With r2SCAN+rVV10, we obtain for AgZn2InS4 in I-42m, No. 121 a cell volume V (16 atoms) of 346.1 Å³ and a volume per atom of 21.63 Å³.
Calculations on SrNiCd in Pnma, No. 62 with PBE yield a cell volume V (Z = 4) of 281.6 Å³.
Calculations on BaMg7O8 in P-6m2, No. 187 with PBEsol yield a cell volume V of 177.8 Å³ and a number of atoms in the cell of 16.
Calculations on GaSb-I with PBE+D3(BJ) yield a cell volume V (8 atoms) of 230.7 Å³.